{"compound": "zirconium rhodium antimonide (ZrRhSb)", "space_group": "F-43m", "method": "r2SCAN, harmonic, at constant volume", "r²SCAN-calculated harmonic lattice heat capacity Cv at 298 K [J/(mol K)]": 70.8}
{"compound": "Lu2Ta3N4", "space_group": "P63/mmc", "method": "r2SCAN, harmonic, at constant volume", "r²SCAN-calculated harmonic lattice heat capacity Cv at 298 K [J/(mol K)]": 180.0}
{"compound": "scheelite-type sodium perrhenate (NaReO4)", "method": "r2SCAN+rVV10, harmonic, at constant volume", "r²SCAN-calculated harmonic lattice heat capacity Cv at 298 K [J/(mol K)]": 112.2, "lab value": "heat capacity 133.89 J/(mol K) (298 K)"}
{"compound": "Ba3Zr2O6", "space_group": "I4/mmm", "method": "r2SCAN, harmonic, at constant volume", "r²SCAN-calculated harmonic lattice heat capacity Cv at 298 K [J/(mol K)]": 239}
{"compound": "CdRb2GeTe4", "space_group": "I-42m", "method": "r2SCAN, harmonic, at constant volume", "r²SCAN-calculated harmonic lattice heat capacity Cv at 298 K [J/(mol K)]": 195.2}
{"compound": "strontium hafnium nitride (SrHfN2)", "space_group": "P4/nmm", "method": "r2SCAN, harmonic, at constant volume", "r²SCAN-calculated harmonic lattice heat capacity Cv at 298 K [J/(mol K)]": 80.8}
{"compound": "titanium silicide (Ti5Si4)", "space_group": "P4_12_12", "method": "r2SCAN, harmonic, at constant volume", "r²SCAN-calculated harmonic lattice heat capacity Cv at 298 K [J/(mol K)]": 190.8}
{"compound": "ZnIn2SnO6", "space_group": "R3", "method": "r2SCAN, harmonic, at constant volume", "r²SCAN-calculated harmonic lattice heat capacity Cv at 298 K [J/(mol K)]": 196}
{"compound": "AgRb2AsS4", "space_group": "P-1", "method": "r2SCAN, harmonic, at constant volume", "r²SCAN-calculated harmonic lattice heat capacity Cv at 298 K [J/(mol K)]": 185.6}
{"compound": "yttrium aluminum boride (YAlB4)", "space_group": "Cmmm", "method": "r2SCAN, harmonic, at constant volume", "r²SCAN-calculated harmonic lattice heat capacity Cv at 298 K [J/(mol K)]": 96.0}
{"compound": "titanium manganese boride (Ti2MnB2)", "space_group": "P4/mbm", "method": "r2SCAN, harmonic, at constant volume", "r²SCAN-calculated harmonic lattice heat capacity Cv at 298 K [J/(mol K)]": 90.5}
{"compound": "lithium magnesium hafnium nitride (Li2MgHf2N4)", "space_group": "R-3m", "method": "r2SCAN, harmonic, at constant volume", "r²SCAN-calculated harmonic lattice heat capacity Cv at 298 K [J/(mol K)]": 163.8}
{"compound": "In4AsP3", "space_group": "P-43m", "method": "r2SCAN+rVV10, harmonic, at constant volume", "r²SCAN-calculated harmonic lattice heat capacity Cv at 298 K [J/(mol K)]": 182.4}
{"compound": "barium strontium titanium oxide (Ba2SrTi2O7)", "space_group": "Fmm2", "method": "r2SCAN, harmonic, at constant volume", "r²SCAN-calculated harmonic lattice heat capacity Cv at 298 K [J/(mol K)]": 246}
{"compound": "Zr2GeTe", "space_group": "P6_3/mmc", "method": "r2SCAN, harmonic, at constant volume", "r²SCAN-calculated harmonic lattice heat capacity Cv at 298 K [J/(mol K)]": 94.4}
{"compound": "Rb4O", "space_group": "Cmmm", "method": "r2SCAN+rVV10, harmonic, at constant volume", "r²SCAN-calculated harmonic lattice heat capacity Cv at 298 K [J/(mol K)]": 122.0}
{"compound": "Cs-Au-Tl-In compound Cs8AuTl6In5", "space_group": "R-3c", "system": "element: Au", "method": "r2SCAN+rVV10, harmonic, at constant volume", "r²SCAN-calculated harmonic lattice heat capacity Cv at 298 K [J/(mol K)]": 494}
{"compound": "Ga2CdSiP4", "space_group": "I-42m", "method": "r2SCAN, harmonic, at constant volume", "r²SCAN-calculated harmonic lattice heat capacity Cv at 298 K [J/(mol K)]": 172.0}
{"compound": "Ti2GeO6", "space_group": "I4_1/amd", "method": "r2SCAN, harmonic, at constant volume", "r²SCAN-calculated harmonic lattice heat capacity Cv at 298 K [J/(mol K)]": 161.1}
{"compound": "Ti2CN", "space_group": "R-3m", "method": "r2SCAN, harmonic, at constant volume", "r²SCAN-calculated harmonic lattice heat capacity Cv at 298 K [J/(mol K)]": 70.4}
{"compound": "titanium gold nitride (Ti3AuN)", "space_group": "Pm-3m", "method": "r2SCAN, harmonic, at constant volume", "r²SCAN-calculated harmonic lattice heat capacity Cv at 298 K [J/(mol K)]": 105.0}
{"compound": "ThTiO4", "space_group": "I41/a", "method": "r2SCAN, harmonic, at constant volume", "r²SCAN-calculated harmonic lattice heat capacity Cv at 298 K [J/(mol K)]": 115.8}
{"compound": "RbBaP", "space_group": "P-421m", "system": "element: Ba", "method": "r2SCAN+rVV10, harmonic, at constant volume", "r²SCAN-calculated harmonic lattice heat capacity Cv at 298 K [J/(mol K)]": 72.9}
{"compound": "Mg-Ni compound MgNi2", "space_group": "Fd-3m", "method": "r2SCAN, harmonic, at constant volume", "r²SCAN-calculated harmonic lattice heat capacity Cv at 298 K [J/(mol K)]": 68.4, "lab value": "MgNi2 (P63/mmc): heat capacity 73.5 J/(mol K) (298 K)"}
{"compound": "ordered ZnTe0.25Se0.75", "space_group": "R3m", "method": "r2SCAN+rVV10, harmonic, at constant volume", "r²SCAN-calculated harmonic lattice heat capacity Cv at 298 K [J/(mol K)]": 47.4}
{"compound": "Rb2TeSe4", "space_group": "C2/m", "method": "r2SCAN+rVV10, harmonic, at constant volume", "r²SCAN-calculated harmonic lattice heat capacity Cv at 298 K [J/(mol K)]": 170.1}
{"compound": "zinc beryllium oxide (ZnBeO2)", "space_group": "Pna2_1", "method": "r2SCAN+rVV10, harmonic, at constant volume", "r²SCAN-calculated harmonic lattice heat capacity Cv at 298 K [J/(mol K)]": 65.2}
{"compound": "La4O4S3", "space_group": "Amm2", "method": "r2SCAN, harmonic, at constant volume", "r²SCAN-calculated harmonic lattice heat capacity Cv at 298 K [J/(mol K)]": 241}
{"compound": "potassium mercury fluoride (KHg2F5)", "space_group": "P2_1/c", "system": "element: F", "method": "r2SCAN, harmonic, at constant volume", "r²SCAN-calculated harmonic lattice heat capacity Cv at 298 K [J/(mol K)]": 184.8}
{"compound": "BiTeSe4", "space_group": "P2/m", "method": "r2SCAN+rVV10, harmonic, at constant volume", "r²SCAN-calculated harmonic lattice heat capacity Cv at 298 K [J/(mol K)]": 145.8}
{"compound": "strontium palladium sulfide (SrPdS2)", "space_group": "I4_1/amd", "method": "r2SCAN+rVV10, harmonic, at constant volume", "r²SCAN-calculated harmonic lattice heat capacity Cv at 298 K [J/(mol K)]": 91.6}
{"compound": "CuGe12Si16P3", "space_group": "P1", "method": "r2SCAN, harmonic, at constant volume", "r²SCAN-calculated harmonic lattice heat capacity Cv at 298 K [J/(mol K)]": 678}